First-principles data

With r2SCAN+U, we obtain for Cu1 Mn2 O12 P3 (space group No. 2) a unit cell volume of 415.4 Å³ and a number of atoms in the cell of 36.

Calculations on Al3 As1 P2 (space group No. 119) with GGA-PBEsol yield a unit cell volume of 254.6 Å³ and a number of atoms in the cell of 12.

With GGA-PBE, we obtain for Mg6SeTe5 (space group P3m1) a unit cell volume of 397.4 Å³ and a number of formula units Z of 1.

With r2SCAN+rVV10, we obtain for nickel platinum sulfide (NiPtS2) (space group No. 53) a unit cell volume (Z = 4) of 270.4 Å³.

With SevenNet-l3i5 (machine-learned potential), we obtain for Ag (space group No. 229) a unit cell volume (2 atoms) of 36.33 Å³.

Calculations on intermetallic LiZrPtGa (space group No. 216) with MACE-MPA-0 (machine-learned potential) yield a unit cell volume of 252.8 Å³ and a number of formula units Z of 4.

With r2SCAN+rVV10, we obtain for As2 Ni1 O6 Sn1 (space group No. 146) a unit cell volume (hexagonal axes, 30 atoms) of 413.7 Å³.

With PET-OMat-S (machine-learned potential), we obtain for vanadium molybdenum silicide (V2MoSi2) (space group No. 127) a unit cell volume of 136.1 Å³ and a number of formula units Z of 2.

With GGA-PBEsol, we obtain for rock-salt PbPo a unit cell volume of 284.1 Å³ and a number of atoms in the cell of 8.

Calculations on F3 Sb1 (space group No. 40) with r2SCAN+rVV10 yield a unit cell volume of 248.3 Å³ and a number of atoms in the cell of 16.

Calculations on CuPt-ordered InGaAs2 (space group R3m) with SCAN yield a unit cell volume (hexagonal axes, 12 atoms) of 305.4 Å³.

Calculations on intermetallic Ni3In (space group No. 221) with GGA-PBEsol yield a unit cell volume (Z = 1) of 49.96 Å³ and a volume per atom of 12.49 Å³.